BiLuO4 (P4212, tetragonal); r2SCANh; total spin moment per formula unit 0.00 μB
Cr2FeSe4 (C2/m, monoclinic); LDA (remark: other calculations of this phase find no net moment); total magnetic moment per formula unit 5.83 μ_B
antiperovskite Ca3GeN; r²SCAN; magnetic moment 0.56 μB per formula unit
GaGe2Sb (I-42d, tetragonal); r²SCAN; magnetic moment 0.00 μB per formula unit
MnCuLiF6 (P42nm, tetragonal); r²SCAN; magnetic moment 0.00 μB per formula unit
Cr6IrSi (Pm-3); r²SCAN; magnetic moment 0.00 μB per formula unit
Bi3AgMnCa3 (Cc, monoclinic); r2SCAN+rVV10; net magnetic moment 0.00 μB/formula unit
Dy2CoMnO6 (P21/m); r²SCAN (remark: 4f moments left out); magnetic moment per formula unit 0.00 μB
La2CoGaO6 (R-3); r2SCAN+U; magnetic moment 0.00 μB per formula unit
Gd3ZnO (Pm-3m); r²SCAN; magnetic moment 0.00 μB per formula unit
ZnCd6Hg2Te3Se6 (Imm2, orthorhombic); r2SCAN+rVV10; total magnetic moment per formula unit 0.00 μ_B
TiHf2N4 (P21/c, monoclinic); r²SCAN; net magnetic moment 0.00 μB per formula unit
Dy2SiTe (Fd-3m, cubic); r²SCAN (remark: 4f moments left out); magnetic moment per formula unit 0.00 μB
ZnCdHg2S4 (P-42m, tetragonal); r2SCAN+rVV10; total spin moment per formula unit 0.00 μB
alpha-zirconium nitride bromide; rev-vdW-DF2; total magnetic moment 0.00 μB per formula unit
mercury diiodide (Pa-3, cubic); r2SCAN+D4; total magnetic moment 0.00 μB/formula unit